First-principles data

NiAu (P4/nmm) by PBEsol -> net magnetic moment 0.4 μB/formula unit
NiGeS3 (P-31m) by LDA -> net magnetic moment 0.00 μB/formula unit
Sr3Nb4O12 (Im-3m) by r2SCAN -> net magnetic moment 0.00 μB/formula unit
FrFeF6 (R-3m) by LDA (remark: other calculations of this phase find no net moment) -> net magnetic moment 3.00 μB/formula unit
CsAg3Te2 (C2/m) by r2SCAN+rVV10 -> net magnetic moment 0.00 μB/formula unit
CrTaO2S2 (Cmmm) by LDA (remark: another spin order may be lower) -> net magnetic moment 2.76 μB/formula unit
Na3Mn2NpS6 (C2/m) by r2SCAN -> net magnetic moment 12.0 μB/formula unit
KMg3AsTe2 (P63/mmc) by r2SCAN -> net magnetic moment 0.00 μB/formula unit